DFT results

[r2SCAN] Ir-Pd-Zn-Sn compound IrPdZnSn (No. 119): reflectivity (450 nm) = 43 %, reflectivity (550 nm) = 48 %, reflectivity (633 nm) = 50 %, reflectivity (650 nm) = 51 %
[r2SCAN] fluorite-type Ga2Au: reflectivity (450 nm) = 75 %, reflectivity (550 nm) = 61 %, reflectivity (633 nm) = 56 %, reflectivity (650 nm) = 58 %
[r2SCAN] silver bismuth zinc oxide (AgBiZnO4) (No. 74): reflectivity (450 nm) = 11 %, reflectivity (550 nm) = 19 %, reflectivity (633 nm) = 18 %, reflectivity (650 nm) = 19 %
[r2SCAN] Ca-Y-Cu-Zn compound CaYCuZn (No. 216): reflectivity (450 nm) = 39 %, reflectivity (550 nm) = 33 %, reflectivity (633 nm) = 45 %, reflectivity (650 nm) = 50 %
[r2SCAN] La5Ni5Zn2 (C2/m): reflectivity (450 nm) = 57 %, reflectivity (550 nm) = 55 %, reflectivity (633 nm) = 55 %, reflectivity (650 nm) = 55 %
[r2SCAN+rVV10] rubidium indium telluride (RbInTe) (No. 63): reflectivity (450 nm) = 29 %, reflectivity (550 nm) = 22 %, reflectivity (633 nm) = 19 %, reflectivity (650 nm) = 21 %
[r2SCAN] Ta-Nb-W compound TaNb2W2 (No. 63): reflectivity (450 nm) = 53 %, reflectivity (550 nm) = 55 %, reflectivity (633 nm) = 58 %, reflectivity (650 nm) = 59 %
[r2SCAN] YRh4ZnIn2 (P4/mmm): reflectivity (450 nm) = 51 %, reflectivity (550 nm) = 48 %, reflectivity (633 nm) = 56 %, reflectivity (650 nm) = 56 %